Calculated properties

Task: estimate the r2SCAN result for Rh₄Be₇ (P-6m2).
Answer: magnetic moment 0.00 μB per formula unit

Task: estimate the BLYP result for La4FeSb2S10 (Pbcm).
Answer: total spin moment 4.00 μB/formula unit